DFT results

crystal  space group  functional  net spin moment [μB per atom]
Gd3In5O12  Ia-3d, no. 230  GGA-PBEsol  1.05